Computed values

We ran HSE06 on the Zn vacancy (V_Zn) in Mg2HgZnSe4 in No. 121 (remark: further charges may be stable) and found that its (+2/0) CTL above the VBM is 0.65 eV, its (+2/0) CTL below the CBM is 1.48 eV, its (0/-2) CTL above the VBM is 1.15 eV and its (0/-2) CTL below the CBM is 0.98 eV. We ran r2SCAN with HSE06 band edges on a F dopant on an O site (F_O) in Bi2P4O13 in No. 15 (site 8f at 0.11 0.49 0.39) (remark: further charges may be stable) and found that its (+1/-1) CTL above the VBM is 4.12 eV and its (+1/-1) CTL below the CBM is 2.21 eV. We ran DD-RSH-CAM on interstitial H (H_i) in La3GaO6 in No. 36 and found that its (+1/-1) CTL above the VBM is 4.68 eV and its (+1/-1) CTL below the CBM is 2.06 eV. We ran HSE06 on the La-F pair (La_Hf–F_O) in HfO2 in No. 29 and found that its (+1/0) CTL above the VBM is 0.60 eV, its (+1/0) CTL below the CBM is 5.48 eV, its (0/-2) CTL above the VBM is 5.53 eV and its (0/-2) CTL below the CBM is 0.56 eV. When a C dopant on an O site (C_O) in CaAu2O4 in No. 88 is calculated with HSE06 (remark: further charges may be stable), the (+1/0) CTL above the VBM is 1.06 eV, the (+1/0) CTL below the CBM is 2.29 eV, the (0/-1) CTL above the VBM is 2.54 eV, the (0/-1) CTL below the CBM is 0.81 eV, the (-1/-2) CTL above the VBM is 3.08 eV and the (-1/-2) CTL below the CBM is 0.27 eV. When the O vacancy (V_O) in MgZn3O4 in No. 8 (site 2a at 0.31 0 0.3) is calculated with DD-RSH-CAM (remark: further charges may be stable), the (+2/0) CTL above the VBM is 3.07 eV and the (+2/0) CTL below the CBM is 1.66 eV. We ran r2SCAN with HSE06 band edges on a Dy dopant on a Bi site (Dy_Bi) in Bi2GeO5 in No. 36 (remark: further charges may be stable; 4f levels left out) and found that its (+2/0) CTL above the VBM is 0.48 eV and its (+2/0) CTL below the CBM is 3.28 eV. We ran r2SCAN with HSE06 band edges on a F dopant on a Se site (F_Se) in Mg5Se4S in No. 71 (site 4j at 0.5 0 0.3) and found that its (+1/0) CTL above the VBM is 2.68 eV and its (+1/0) CTL below the CBM is 0.01 eV. When a C dopant on a P site (C_P) in BaP8 in No. 2 (site 2i at 0.1 0.73 0.96) is calculated with r2SCAN with HSE06 band edges, the (+1/0) CTL above the VBM is 0.11 eV, the (+1/0) CTL below the CBM is 1.33 eV, the (0/-1) CTL above the VBM is 0.56 eV and the (0/-1) CTL below the CBM is 0.88 eV. We ran DD-RSH-CAM on Hg on Mg's site in Mg2HgSe3 in Cc (site 4a at 0 0.08 0) and found that its (+2/0) CTL above the VBM is 0.56 eV and its (+2/0) CTL below the CBM is 2.27 eV. We ran r2SCAN with HSE06 band edges on a La dopant on a Sr site (La_Sr) in β-SrNH and found that its (+1/0) CTL above the VBM is 3.16 eV and its (+1/0) CTL below the CBM is 0.01 eV. We ran r2SCAN with HSE06 band edges on a Co-on-Sc antisite (Co_Sc) in Sm2CoScO6 in No. 14 (remark: 4f levels left out) and found that its (0/-1) CTL above the VBM is 2.04 eV, its (0/-1) CTL below the CBM is 2.26 eV, its (-1/-2) CTL above the VBM is 3.60 eV and its (-1/-2) CTL below the CBM is 0.70 eV. We ran r2SCAN with HSE06 band edges on a Sb dopant on a Ge site (Sb_Ge) in melilite-type Ba2ZnGe2O7 and found that its (+1/0) CTL above the VBM is 3.02 eV, its (+1/0) CTL below the CBM is 2.02 eV, its (0/-1) CTL above the VBM is 3.54 eV and its (0/-1) CTL below the CBM is 1.50 eV. We ran r2SCAN with HSE06 band edges on interstitial H (H_i) in cubic Sc2O3 in No. 206 and found that its (+1/-1) CTL above the VBM is 3.63 eV and its (+1/-1) CTL below the CBM is 2.07 eV. We ran HSE06 on Li on Mg's site in Mg3TeO6 in R-3 and found that its (0/-1) CTL above the VBM is 1.04 eV and its (0/-1) CTL below the CBM is 4.06 eV. When a Zr dopant on a Nd site (Zr_Nd) in NdCuS2 in No. 14 is calculated with HSE06 (remark: further charges may be stable; 4f levels left out), the (+1/0) CTL above the VBM is 1.68 eV and the (+1/0) CTL below the CBM is 0.38 eV. When a Li dopant on a Mg site (Li_Mg) in MgZn2Se3 in No. 9 is calculated with DD-RSH-CAM (remark: further charges may be stable), the (+1/-1) CTL above the VBM is 0.51 eV and the (+1/-1) CTL below the CBM is 3.01 eV. We ran r²SCAN on Al on Hf's site next to Mg on Hf's site in HfZrO4 in Pc (an ordered alloy) (remark: the host may rearrange around Al_Hf–Mg_Hf(-1)) and found that its (-1/-3) CTL above the VBM is 0.94 eV. When the Cu vacancy (V_Cu) in CuMg2InS4 in No. 121 is calculated with r2SCAN with HSE06 band edges (remark: further charges may be stable), the (0/-1) CTL above the VBM is 0.45 eV and the (0/-1) CTL below the CBM is 1.96 eV. We ran HSE06 on a Si dopant on an As site (Si_As) in NbO(AsO4) in No. 85 and found that its (+1/0) CTL above the VBM is 0.41 eV, its (+1/0) CTL below the CBM is 4.42 eV, its (0/-1) CTL above the VBM is 0.80 eV and its (0/-1) CTL below the CBM is 4.04 eV. We ran DD-RSH-CAM on the S vacancy (V_S) in Cu2CdSiS4 in No. 31 (site 4b at 0.22 0.84 0.87) and found that its (+2/0) CTL above the VBM is 0.67 eV, its (+2/0) CTL below the CBM is 2.33 eV, its (0/-1) CTL above the VBM is 2.50 eV, its (0/-1) CTL below the CBM is 0.50 eV, its (-1/-2) CTL above the VBM is 2.73 eV and its (-1/-2) CTL below the CBM is 0.27 eV. We ran DD-RSH-CAM on a Cl-on-O antisite (Cl_O) in Tm4O4(BO3)Cl in No. 14 (site 4e at 0.18 0.12 0.28) (remark: 4f levels left out) and found that its (+1/0) CTL above the VBM is 6.71 eV, its (+1/0) CTL below the CBM is 1.37 eV, its (0/-1) CTL above the VBM is 6.85 eV and its (0/-1) CTL below the CBM is 1.23 eV. When Al on Ga's site in Ga3O3(PO4) in R3m is calculated with r2SCAN with HSE06 band edges, the (+1/0) CTL above the VBM is 1.09 eV and the (+1/0) CTL below the CBM is 4.34 eV. We ran HSE06 on O vacancy in ZrSiO4 in I41/amd (remark: further charges may be stable) and found that its (+2/0) CTL above the VBM is 3.35 eV, its (+2/0) CTL below the CBM is 3.10 eV, its (0/-1) CTL above the VBM is 5.90 eV, its (0/-1) CTL below the CBM is 0.54 eV, its (-1/-2) CTL above the VBM is 5.99 eV and its (-1/-2) CTL below the CBM is 0.46 eV. We ran HSE06 on the Al vacancy (V_Al) in Ag2Al2Se3S in No. 5 and found that its (+3/+2) CTL above the VBM is 0.10 eV, its (+3/+2) CTL below the CBM is 2.40 eV, its (0/-1) CTL above the VBM is 0.83 eV, its (0/-1) CTL below the CBM is 1.67 eV, its (-1/-2) CTL above the VBM is 1.55 eV and its (-1/-2) CTL below the CBM is 0.95 eV. We ran r2SCAN+rVV10 with HSE06 band edges on a Li dopant on a Be site (Li_Be) in K4BeP2 in No. 166 (remark: further charges may be stable) and found that its (0/-1) CTL above the VBM is 1.11 eV and its (0/-1) CTL below the CBM is 0.77 eV. When Ba vacancy in BaGeTeO6 in P-6c2 is calculated with r2SCAN with HSE06 band edges, the (-1/-2) CTL above the VBM is 1.87 eV and the (-1/-2) CTL below the CBM is 3.08 eV. When Zr on La's site in La4SiO8 in Pnma (site 4c at 0.01 0.25 0.01) is calculated with r2SCAN with HSE06 band edges, the (-2/-3) CTL above the VBM is 5.45 eV and the (-2/-3) CTL below the CBM is 0.25 eV. When interstitial Sb in BaAgSb in P63/mmc is calculated with HSE06 (remark: further charges may be stable), the (0/-1) CTL above the VBM is 0.00 eV and the (0/-1) CTL below the CBM is 0.51 eV. When a Mg dopant on a Tm site (Mg_Tm) in TmMoO4F in No. 12 is calculated with r2SCAN with HSE06 band edges (remark: further charges may be stable; 4f levels left out), the (0/-1) CTL above the VBM is 1.85 eV and the (0/-1) CTL below the CBM is 3.36 eV. When Li on Cd's site in CdBeS2 in Pna21 is calculated with r2SCAN with HSE06 band edges (remark: further charges may be stable), the (0/-1) CTL above the VBM is 0.45 eV and the (0/-1) CTL below the CBM is 3.14 eV. We ran r2SCAN with HSE06 band edges on the N vacancy (V_N) in CaMg3SiN4 in No. 88 (site 16f at 0.1 0.42 0.45) (remark: further charges may be stable) and found that its (+3/+2) CTL above the VBM is 0.55 eV, its (+3/+2) CTL below the CBM is 3.15 eV, its (+2/+1) CTL above the VBM is 1.05 eV, its (+2/+1) CTL below the CBM is 2.66 eV, its (+1/0) CTL above the VBM is 3.44 eV and its (+1/0) CTL below the CBM is 0.27 eV.